Simulation summary

Ra$_3$PbO$_5$ in #130 by r²SCAN (remark: the crystal is unstable) → reaction energy for O$_2$ evolution 2.68 eV per molecule
ordered Sc$_{0.5}$In$_{0.5}$N in #115, under biaxial strain of -2% in the (001) plane by GGA-PBEsol → ε$_⊥$ (normal to the (001) plane) 2.829 %